DFT results

| Compound | Symmetry | Case | Functional | Remark | Result |
|---|---|---|---|---|---|
| MgSnO3 | Cmcm | - | r²SCAN+D3(BJ) | - | ω_max(Γ) of the simulation cell 692.6 cm⁻¹ |
| FrUCl6 | R-3m | - | r²SCAN+U shifted to the HSE06 gap | - | refractive index at 589 nm (E ⊥ c) 1.80; nc(589 nm) 1.82 |
| AgLaPd4 | F-43m, #216 | - | r2SCAN | - | modulus of rigidity (G) 40.6 GPa; modulus of elasticity 110 GPa; Poisson's ratio (μ) 0.35; mass per unit volume 10.1 g/cm^3; bulk modulus B 126 GPa; universal anisotropy index A^U 0.14 |
| ZnAs2O4 | P42/mbc | at 300 K | r2SCAN | - | median mean free path of heat-carrying phonons 18 nm; median heat-carrier speed 2.4 km s⁻¹; τ_median of heat-conducting phonons 6.8 ps |
| FNSr2 | Fd-3m, #227 | S incorporated on the F sublattice | r²SCAN with HSE06 band edges | further charges may be stable | number of unpaired electrons (q = 0) 1; number of unpaired electrons (q = -1) 0.00 |
| FeNi2Pt3 | Cmmm | - | r²SCAN + spin-orbit coupling | - | magnetocrystalline anisotropy constant 2.24 MJ/m³; magnetic anisotropy energy (MAE) 0.37 meV per magnetic atom; μ₀H_a 6.2 T; hardness parameter κ 1.84; theoretical (BH)_max 164 kJ/m³; magnetization due to electron spin 0.91 T |
| HfMoPdZr | P4mm, #99 | - | r2SCAN | - | absorptive part of the interband relative permittivity at 3 eV 19; absorptive part of the interband relative permittivity at 5 eV 11 |
| La2Rh3Si4Zn | P-4m2, #115 | neutral Zn-on-Si antisite defect (site 1 of 3), 40-atom supercell | r²SCAN+SOC | - | electronic density of states near the Fermi level (within about 0.4 eV) 0.600 states/eV per atom |
| Gd3O24Y13 | P1, #1 | (11-3) facet | r2SCAN | - | specific surface energy 1.07 J/m2 |
| Bi2K3ScTe6 | C2/m, #12 | - | r2SCAN | - | non-SOC r2SCAN band gap 1.93 eV |
| a-SiC0.613 (mass density 2.555 g cm⁻³) | - | - | r²SCAN+rVV10 | a learned potential made the glass | modulus of elasticity 195.114 GPa; average bond distance 2.043 angstrom; formation energy per atom 0.240 eV atom⁻¹; p -7.968 GPa |
| MgAl2O4(110) (Fd-3m) grown on BaTiO3(110) (P4mm) | - | - | r²SCAN+rVV10 with HSE06 band edges | - | valence-band offset (MgAl2O4 minus BaTiO3) -0.533 eV; conduction-band offset (MgAl2O4 minus BaTiO3) 3.45 eV |
| ordered Mg0.25Cd0.75Te | P-43m, #215 | Li incorporated on the Mg sublattice, under the most favorable growth conditions for the defect | r²SCAN+rVV10 with HSE06 band edges | further charges may be stable | defect formation energy at mid-gap 0.22 eV |
| baddeleyite (O2Zr) | - | vacant O site, 4e (0.43, 0.17, 0.66) | HSE06 | further charges may be stable | (2+/1+) CTL above the VBM 3.72 eV; (2+/1+) CTL below the CBM 1.53 eV; (1+/0) CTL above the VBM 4.14 eV; donor ionization energy (1+/0) 1.12 eV |
| green phase BaCuO5Yb2 | - | - | r²SCAN+U | - | maximum integrated spin magnetization within an atomic sphere 0.92 μB |
| tungstenite (S2W) | P6_3/mmc, #194 | sheared by +3.38% between the [11-20] and [0001] axes | MACE-MPA-0+D3(BJ) (machine-learned potential) | - | lowest optical phonon frequency at Γ (imaginary shown as negative) 21.49 cm⁻¹ |